Simulation summary

PET-OMat-S (machine-learned potential) predicts that ZrSn3Se8 (space group R-3m) has a unit cell volume (hexagonal axes) of 999.6 Å³, a number of formula units Z of 3 and a volume per atom of 27.77 Å³.
r2SCAN predicts that CaBi3O7 (space group Pnma) has a volume of the conventional unit cell of 680.7 Å³, a number of atoms in the cell of 44 and a volume per atom of 15.47 Å³.